DFT results

At the PBEsol level, zinc blende gallium monophosphide shows a unit cell volume (8 atoms) of 160.6 Å³ and a volume per atom of 20.07 Å³.
At the r2SCAN+rVV10 level, KNpH2Cl8 (P-1) shows a unit cell volume of 306.2 Å³ and a number of atoms in the cell of 12.
According to r2SCAN+rVV10, ZrWO5 (P-1, no. 2) has a volume of the unit cell of 507.8 Å³ and a number of atoms in the cell of 42.
According to MACE-MPA-0 (machine-learned potential), lithium niobate-type magnesium titanium trioxide has a unit cell volume (hexagonal axes) of 317.9 Å³ and a number of formula units Z of 6.
At the HSEsol level, Pd5CdP (P4/mmm, no. 123) shows a volume of the unit cell of 104.8 Å³ and a number of formula units Z of 1.
According to r2SCAN+rVV10, CsTmCoS3 (Cmcm, no. 63) has a volume of the unit cell of 616.3 Å³ and a number of formula units Z of 4.
According to r2SCAN+D3(BJ), WMo2S3Se3 (Cm, no. 8) has a unit cell volume (Z = 2) of 347.2 Å³.
According to r2SCAN, AuZnAl (F-43m, no. 216) has a unit cell volume (Z = 4) of 217.2 Å³ and a volume per atom of 18.10 Å³.
At the N12 level, KTlS (P3m1, no. 156) shows a volume of the conventional unit cell (Z = 1) of 97.23 Å³.
At the HSE12 level, TiMo2Nb3C3 (R3, no. 146) shows a unit cell volume (hexagonal axes) of 352.3 Å³ and a number of formula units Z of 3.
At the PET-MAD-S 1.6 (machine-learned potential) level, ordered CdSe0.5Te0.5 (P-6m2, no. 187) shows a cell volume (4 atoms) of 103.3 Å³ and a volume per atom of 25.82 Å³.
According to BLYP, nickelous oxide (NiO) (R-3m, no. 166) has a conventional cell volume (hexagonal axes, 6 atoms) of 57.53 Å³.
According to r2SCAN+rVV10, ScHf3Zr2CuTe2 (Amm2, no. 38) has a unit-cell volume of 376.4 Å³ and a number of formula units Z of 2.
According to r2SCAN+U, MnFe2IrO6 (I212121, no. 24) has a conventional cell volume (Z = 8) of 856.0 Å³ and a volume per atom of 10.70 Å³.
At the r2SCAN level, In2Sb (P63/mmc) shows a volume of the conventional unit cell (6 atoms) of 163.4 Å³.
According to r2SCAN, Ba5Bi4 (Cmce) has a unit-cell volume (36 atoms) of 1566 Å³.
At the LDA level, MoCoSi (F-43m, no. 216) shows a unit cell volume of 162.3 Å³ and a number of formula units Z of 4.
At the SevenNet-0 (machine-learned potential) level, Cd7ZnS6Se2 (P3m1, no. 156) shows a cell volume V (16 atoms) of 421.9 Å³.
According to r2SCAN, Rb3ZrF8 (I-42m) has a unit cell volume of 429.1 Å³ and a number of formula units Z of 2.
According to MACE-MPA-0 (machine-learned potential), NaBiO2 (P4mm, no. 99) has a unit cell volume of 66.53 Å³ and a number of atoms in the cell of 4.
According to r2SCAN, orthorhombic calcium dichloride (Pnnm, no. 58) has a cell volume V of 168.5 Å³ and a number of atoms in the cell of 6.
At the PBEsol level, Ta2CoNi (Pmmm, no. 47) shows a unit cell volume of 54.97 Å³, a number of formula units Z of 1 and a volume per atom of 13.74 Å³.
At the HSE06 level, monoclinic lithium metastannate (C2/c, no. 15) shows a cell volume V of 476.2 Å³ and a number of formula units Z of 8.
At the HSE06 level, Pt2Zn (P63/mmc, no. 194) shows a conventional cell volume of 88.75 Å³, a number of formula units Z of 2 and a volume per atom of 14.79 Å³.